Task: estimate the r²SCAN and r²SCAN+rVV10 result for CdSe [P4₂/mnm] (remark: has imaginary modes).
Answer: ε_inf 6.06, ionic contribution to the dielectric constant 3.09, refractive index n 2.46, optical birefringence 0.046, sub-bandgap reflectance 0.178 and α_e 8.94 Å³ per formula unit
Experiment gives CdSe (P63mc) an electronic permittivity of 6.1 and a size of the birefringence of 0.0195 (single crystal, at 2600 nm). Experiment gives CdSe (hexagonal, 6mm, P63mc) a refractive index of 2.54 (at 1150 nm, uniaxial).

Q: What does GGA-PBEsol give for VFeCoZn [F-43m]?
A: The electronic density of states near the Fermi level (within about 0.2 eV) is 0.302 states/eV per atom, the average Fermi velocity is 1.955 10⁵ m/s, the VRH shear modulus G is 109.1 GPa, the E_VRH is 283.4 GPa, the elastic constant C11 is 345.3 GPa and the elastic constant C12 is 180.4 GPa.

Q: What does r²SCAN+rVV10 give for Rb4AgAuAs2 [C2/m]?
A: The EFG tensor eigenvalue V_zz for Rb is -2.95 ×10²¹ V/m², the electric field gradient asymmetry η at the rubidium nucleus is 0.31, the abs(C_Q) for Rb is 9.52 MHz, the Rb NQR frequency ν_NQR (highest line) is 4.84 MHz, the EFG tensor eigenvalue V_zz for Ag is -21.9 ×10²¹ V/m² and the electric field gradient asymmetry η at the silver nucleus is 0.16.

Task: estimate the r²SCAN result for double perovskite LiLa₂IrO₆.
Answer: mean local plus induced spin moment per Ir atom 2 Bohr magnetons

Task: estimate the r²SCAN result for HfO [P6̄2m] (under uniaxial strain of -3% in the [112̄0] direction, other dimensions fixed).
Answer: mean nearest-neighbor separation 2.137 Å, shortest O–neighbor distance in the first coordination shell 2.092 Å and longest O–X distance (X = first-shell neighbor) 2.229 Å

Task: estimate the r²SCAN result for Sc₃Cu₂Al₇ [R3̄m].
Answer: ε_2^inter(3 eV) 17 and ε_2^inter(5 eV) 9.6

Q: What does HSE give for Rb₂CoF₅ [Pmmm]?
A: The calculated E_g is 4.10 eV.

Task: estimate the r²SCAN result for KNaBe₂F₆ [C2/c].
Answer: electron effective mass 0.61 m_e

Q: What does r²SCAN give for Sc₂Ni₃Cu [P6₃/mmc]?
A: The ħω_p (intraband, unscreened) is 3.22 eV, the smallest principal value of unscreened ħω_p is 2.68 eV, the lowest plasmon frequency is 9.84 eV, the quasi-static Q_LSPR (−ε_1/ε_2) at 633 nm is 0.49, the solar absorptivity of the opaque material is 35 % and the daylight transmission at 10 nm thickness is 21 %.

Q: What does r²SCAN give for BaSrCuGe₃ [Fmmm]?
A: The nearest-neighbour Cu–Ge distance is 2.36 Å, the nearest-neighbour Sr–Ge distance is 3.41 Å and the nearest-neighbour Ba–Ge distance is 3.46 Å.

Task: estimate the PBEsol+DMFT result for a substitutional Ag impurity at the Rh site (Ag_Rh) in ScHfRhZn [F4̄3m] (1/8 substitution).
Answer: highest long-lived on-site d-electron moment in the paramagnetic (PM) phase 0.077 Bohr magnetons and largest unscreened (instantaneous) d-shell local moment 1.226 Bohr magnetons

Task: estimate the r²SCAN result for Ga₅NP₃As [R3m].
Answer: wavenumber of the lowest-lying optical phonon at the Brillouin zone centre (negative if imaginary) 53.99 1/cm

Q: What does r²SCAN+rVV10 give for TiO₂(100) (P4₂/mnm) grown on CaTe(100)?
A: The work of separation per unit area is 0.80 J m-2, the shortest nearest-neighbor distance across the interface is 2.29 Å and the interfacial dipole is 0.70 eV.

Task: estimate the r²SCAN with HSE06 band edges result for C vacancy in Cs2PtC2 [P-3m1].
Answer: emission linewidth at 300 K for electron capture by the +1 charge state 0.27 eV

Q: What does r²SCAN give for ZnMnO2 [P3m1]?
A: The compression modulus is 131 GPa.

Q: What does DFT-LDA give for Na₂Rh [Fm3̄m] (at 4 gigapascals)?
A: The wavenumber of the lowest-lying optical phonon at the Brillouin zone centre (negative if imaginary) is 194.1 1/cm.